Simulation summary

- rhombohedral N2RuW [R3m]: rev-vdW-DF2 unit cell volume (hexagonal axes) 121.9 Å³, number of formula units Z 3
- trigonal RbTe2Y [P-3m1]: r2SCAN+rVV10 unit cell volume (Z = 1) 148.8 Å³